At the PET-MAD-S 1.6 (machine-learned potential) level, As2 Ba1 Pd1 [Cmcm] shows a volume of the conventional unit cell (16 atoms) of 379.1 Å³ and a volume per atom of 23.69 Å³.
At the DFT-PBEsol level, Ni1 S2 Se2 Ti2 [C2/m] shows a unit cell volume (Z = 2) of 227.4 Å³.
At the DFT-r2SCAN level, wurtzite magnesium telluride shows a unit-cell volume of 134.9 Å³, a number of formula units Z of 2 and a volume per atom of 33.74 Å³.
According to DFT-PBEsol, Al6 Co1 Cu1 [P-6m2] has a unit-cell volume (Z = 1) of 115.8 Å³ and a volume per atom of 14.48 Å³.
At the DFT (LDA) level, delafossite silver indium oxide [R-3m] shows a unit cell volume (hexagonal axes) of 172.2 Å³, a number of formula units Z of 3 and a volume per atom of 14.35 Å³.
According to SevenNet-0 (machine-learned potential), TiCoNi2Al2 [P3m1] has a volume of the conventional unit cell of 73.41 Å³ and a number of atoms in the cell of 6.
According to DFT-PBEsol, Ba1 O6 Sr1 Zr2 [Cmmm] has a cell volume V of 286.4 Å³, a number of atoms in the cell of 20 and a volume per atom of 14.32 Å³.
At the DFT-PBEsol level, Cr1 V7 [I4/mmm] shows a unit cell volume of 202.9 Å³ and a number of atoms in the cell of 16.